First-principles data

Compound & Symmetry & Theory & Result \\
\hline
CaH2 & Fm-3m & LDA & cell volume (12 atoms) 149.1 Å³ \\
PbSi5C3Ge3 & P3m1 & PET-MAD-S 1.6 (machine-learned potential) & cell volume (12 atoms) 186.3 Å³ \\
Ta2TiN3 & Cm & PET-OMAD-S (machine-learned potential) & cell volume V 123.0 Å³; number of atoms in the cell 12 \\
CoAg & R-3m & MACE-MPA-0 (machine-learned potential) & unit cell volume (hexagonal axes) 87.85 Å³; number of atoms in the cell 6 \\
InGa2P3 & Imm2 & PBE & conventional cell volume (12 atoms) 272.9 Å³; volume per atom 22.74 Å³ \\
PdPt3 & Pm-3m & MACE-MPA-0 (machine-learned potential) & unit-cell volume (4 atoms) 62.15 Å³; volume per atom 15.54 Å³ \\
Cs2I5Br & P21/m & r²SCAN+rVV10 & cell volume (16 atoms) 711.5 Å³; volume per atom 44.47 Å³ \\
Nb5Au & Cmmm & r²SCAN+SOC & cell volume V 212.9 Å³; number of formula units Z 2 \\